DFT results

With r²SCAN+rVV10, we obtain for a film of cubic thorium mononitride (100) on chalcopyrite silver aluminum telluride (110) a shortest interfacial contact distance of 2.70 angstrom and a dipole potential step across the interface of -1.71 eV.
With r²SCAN+rVV10, we obtain for a film of rhombohedral bismuth (01$\bar{1}$2) on cubic yttrium nitride (100) a shortest interfacial contact distance of 2.98 angstrom and a dipole potential step across the interface of 0.98 eV.
With r²SCAN+rVV10, we obtain for a film of hexagonal cobalt (0001) on hexagonal sodium peroxide (10$\bar{1}$0) a shortest interfacial contact distance of 1.96 angstrom and a dipole potential step across the interface of 3.72 eV.
With r²SCAN+rVV10, we obtain for a film of cubic hafnium carbide (100) on rhombohedral gallium oxide (01$\bar{1}$2) a shortest interfacial contact distance of 2.21 angstrom and a dipole potential step across the interface of -0.42 eV.
With r²SCAN+rVV10, we obtain for a film of hexagonal rhenium (10$\bar{1}$0) on orthorhombic bismuth metasilicate (110) a shortest interfacial contact distance of 1.80 angstrom and a dipole potential step across the interface of 1.44 eV.
With r²SCAN+rVV10, we obtain for a film of hexagonal Yb$_3$Si$_5$ (10$\bar{1}$0) on rhombohedral alumina (0001) a shortest interfacial contact distance of 2.39 angstrom and a dipole potential step across the interface of 1.07 eV.
Calculations on a film of orthorhombic chrome carbide (001) on cubic gallium phosphide (110), coincidence cell 2 with r²SCAN+rVV10 yield a shortest interfacial contact distance of 2.26 angstrom and a dipole potential step across the interface of 0.273 eV.
Calculations on a film of orthorhombic chrome carbide (100) on rhombohedral copper aluminum oxide (01$\bar{1}$2) with r²SCAN+rVV10 yield a shortest interfacial contact distance of 1.98 angstrom and a dipole potential step across the interface of 0.141 eV.
Calculations on a film of δ-Ni$_2$Si (001) on cubic zirconia (110), coincidence cell 2 with r²SCAN+rVV10 yield a shortest interfacial contact distance of 1.74 angstrom and a dipole potential step across the interface of 2.21 eV.
With r²SCAN+rVV10, we obtain for a film of L12 ScRh$_3$ (110) on antifluorite magnesium silicide (111) a shortest interfacial contact distance of 2.31 angstrom and a dipole potential step across the interface of 1.33 eV.
Calculations on P4/mmm NbRu(101) on P63/mmc MoTe2(0001) with r²SCAN+rVV10 yield a shortest interfacial contact distance of 2.61 angstrom and a dipole potential step across the interface of 0.26 eV.
With r²SCAN+rVV10, we obtain for R-3c LaAlO3(10-14) on R3c BiAlO3(11-20) a shortest interfacial contact distance of 1.87 angstrom.
With r²SCAN+rVV10, we obtain for P-6m2 MoP(10-10) on P-1 HfZrO4(001) [baddeleyite (001)] a shortest interfacial contact distance of 1.63 angstrom and a dipole potential step across the interface of 0.52 eV.
With r²SCAN+rVV10, we obtain for Fm-3m VN(100) on F-43m CdS(100) a shortest interfacial contact distance of 2.31 angstrom and a dipole potential step across the interface of -0.302 eV.
Calculations on a film of cubic lanthanum monoselenide (100) on olivine-type beryllium aluminate (100) with r²SCAN+rVV10 yield a shortest interfacial contact distance of 2.32 angstrom and a dipole potential step across the interface of -0.19 eV.
Calculations on a film of tetragonal HfSiS (001) on cubic beryllium sulfide (100) with r²SCAN+rVV10 yield a shortest interfacial contact distance of 2.27 angstrom and a dipole potential step across the interface of -0.41 eV.